BaSrMgBi2 [Cmc2_1]; r2SCAN and r2SCAN+rVV10; highest polar longitudinal optical phonon frequency 239 1/cm
HgGa4As4Se [R3m]; r2SCAN and r2SCAN+rVV10; highest polar longitudinal optical phonon frequency 283 1/cm
Ni3O4 [Cmmm]; PBEsol+U; highest polar longitudinal optical phonon frequency 659 1/cm
tripotassium arsenide [P6_3/mmc]; r2SCAN and r2SCAN+rVV10; highest polar longitudinal optical phonon frequency 159 1/cm
CaMn2O2(PO4)2 [Fddd]; r2SCAN+U and HSE06; highest polar longitudinal optical phonon frequency 1143 1/cm
Gd5V2O12 [C2]; r2SCAN+U and HSE06; highest polar longitudinal optical phonon frequency 775 1/cm
Na3SrB5O10 [P-1]; r2SCAN; highest polar longitudinal optical phonon frequency 1521 1/cm
MgCdTeSe [Cc]; r2SCAN and r2SCAN+rVV10; highest polar longitudinal optical phonon frequency 308 1/cm
CaVSi2O7 [C2]; r2SCAN+U and HSE06; highest polar longitudinal optical phonon frequency 1123 1/cm
Y2CoCrO6 [P2_1/c]; r2SCAN+U and HSE06; highest polar longitudinal optical phonon frequency 714 1/cm
ZnGeO3 [C2/c]; r2SCAN; highest polar longitudinal optical phonon frequency 864 1/cm
monoclinic Ga2S3 [Cc]; r2SCAN; highest polar longitudinal optical phonon frequency 429 1/cm; vs experimental value: Ga2S3 (γ, F-43m): zone-centre LO phonon 10.8 THz (298 K, infrared reflectivity)